BaAl2O(BO3)2 (#8) by r²SCAN → density 3.05 g/cm³, energy above competing phases 32 meV/atom, cohesive energy 6.50 eV/atom
Ca2Hf5O12 (P1) by PBE → density 8.01 g/cm³, energy above competing phases 15 meV/atom, cohesive energy 7.24 eV/atom